{"formula": "Al1 O6 Tb1 Te1", "sg": "P312", "xc": "r²SCAN", "electron effective mass [m₀]": 0.56}